Fe2Sc3B2N3 [I4/mmm] by r²SCAN => magnetic moment 0.27 μB/atom